Computed values

Task: estimate the r2SCAN+rVV10 result for α-Ti₃SiC₂ (0001) deposited on tetragonal AlGaAs₂ (112) [zincblende (110)] (remark: this method failed a lab check: work of separation).
Answer: work of separation (WoS) 2.93 J/m²

Task: estimate the r2SCAN+rVV10 result for orthorhombic PtGe₂ (101) deposited on fcc Cu (110), coincidence cell 3.
Answer: work of separation (WoS) 2.58 J/m² and d_min (film–substrate) 2.30 Å

Task: estimate the r2SCAN+rVV10 result for orthorhombic SrH₂ (011) deposited on hexagonal Ba₄Ta₂O₉ (101̄0).
Answer: work of separation (WoS) 0.770 J/m², d_min (film–substrate) 2.52 Å and interfacial dipole 1.82 eV

Task: estimate the r2SCAN+rVV10 result for hexagonal NbN (101̄1) deposited on perovskite GdScO₃ (001) (remark: this method failed a lab check: work of separation).
Answer: work of separation (WoS) 2.52 J/m²

Task: estimate the r2SCAN+rVV10 result for cubic HfO₂ (111) deposited on scheelite-type ZrGeO₄ (112).
Answer: work of separation (WoS) 2.86 J/m², d_min (film–substrate) 1.80 Å and interfacial dipole -0.24 eV

Q: What does r2SCAN+rVV10 give for Fm-3m CaTe(100) on Fm-3m KCl(100)?
A: The work of separation (WoS) is 0.536 J/m², the d_min (film–substrate) is 3.03 Å and the interfacial dipole is 1.93 eV.

Q: What does r2SCAN+rVV10 give for tetragonal PdS (101) deposited on cubic ZrO₂ (110)?
A: The work of separation (WoS) is 1.03 J/m², the d_min (film–substrate) is 2.08 Å and the interfacial dipole is 0.54 eV.

Q: What does r2SCAN+rVV10 give for cubic BeS (110) deposited on orthorhombic antiperovskite Sr₃SiO (010), coincidence cell 3?
A: The work of separation (WoS) is 1.15 J/m², the d_min (film–substrate) is 1.50 Å and the interfacial dipole is 1.63 eV.